Calculated properties

NaScS2 (space group R-3m, #166) was studied in DFT-r2SCAN, where its F_vib(50 K) equals 39 meV per atom, its F_vib(100 K) equals 37 meV per atom, its F_vib(200 K) equals 23 meV per atom, its F_vib(298 K) equals 0.0 meV per atom, its F_vib(600 K) equals -115 meV per atom and its F_vib(1000 K) equals -325 meV per atom.

Within DFT-r2SCAN, FeCo6Al5 (space group Cmmm, #65) is found to have a F_vib(50 K) of 50 meV per atom, a F_vib(100 K) of 49 meV per atom, a F_vib(200 K) of 40 meV per atom, a F_vib(298 K) of 22 meV per atom, a F_vib(600 K) of -74 meV per atom and a F_vib(1000 K) of -258 meV per atom.

Within r2SCAN+rVV10, Ca2GaSbSe5 (space group Cmc21) is found to have a F_vib(50 K) of 24 meV per atom, a F_vib(100 K) of 19 meV per atom, a F_vib(200 K) of -5 meV per atom, a F_vib(298 K) of -40 meV per atom, a F_vib(600 K) of -192 meV per atom and a F_vib(1000 K) of -452 meV per atom.

Within DFT-r2SCAN, Gd2Ti2O7 (space group Fd-3m) is found to have a F_vib(50 K) of 61 meV per atom, a F_vib(100 K) of 59 meV per atom, a F_vib(200 K) of 47 meV per atom, a F_vib(298 K) of 28 meV per atom, a F_vib(600 K) of -68 meV per atom and a F_vib(1000 K) of -251 meV per atom.

Within r2SCAN+rVV10, AlCrS3 (space group Cmc21, #36) is found to have a F_vib(50 K) of 51 meV per atom, a F_vib(100 K) of 49 meV per atom, a F_vib(200 K) of 39 meV per atom, a F_vib(298 K) of 19 meV per atom, a F_vib(600 K) of -79 meV per atom and a F_vib(1000 K) of -268 meV per atom.

Within DFT-r2SCAN, K2PbCu(NO2)6 (space group Fmmm) is found to have a F_vib(50 K) of 81 meV per atom, a F_vib(100 K) of 77 meV per atom, a F_vib(200 K) of 61 meV per atom, a F_vib(298 K) of 37 meV per atom, a F_vib(600 K) of -71 meV per atom and a F_vib(1000 K) of -266 meV per atom.

Tl2HgGeTe4 (space group I-42m) was studied in r2SCAN+rVV10, where its F_vib(50 K) equals 12 meV per atom, its F_vib(200 K) equals -38 meV per atom, its F_vib(298 K) equals -89 meV per atom, its F_vib(600 K) equals -288 meV per atom and its F_vib(1000 K) equals -613 meV per atom.

Ag2Cr2GeS6 (space group C2/m) was studied in DFT-r2SCAN, where its F_vib(50 K) equals 41 meV per atom, its F_vib(100 K) equals 37 meV per atom, its F_vib(200 K) equals 20 meV per atom, its F_vib(298 K) equals -6 meV per atom, its F_vib(600 K) equals -128 meV per atom and its F_vib(1000 K) equals -347 meV per atom.